First-principles data

According to PET-MAD-S 1.6 (machine-learned potential), calcium chloride (CaCl2) (space group Fm-3m) has a unit cell volume of 300.8 Å³, a number of formula units Z of 4 and a volume per atom of 25.07 Å³.